Formula; Symmetry; Theory; Mean bond length at the As site for 3-fold coordination [Å]
monoclinic ScAs3Se4Te2; Cm, No. 8; r2SCAN+D3(BJ); 2.603